Simulation summary

## TiPd (space group P4/mmm), (110) surface, 9.9 Å film
MACE-MPA-0 (machine-learned potential) results
E_surf: 1.73 J m⁻²

## Sc3ZnAl (space group Cmcm, #63)
r2SCAN meta-GGA results
J_s: 0.15 T
spin polarisation P(E_F): -9 %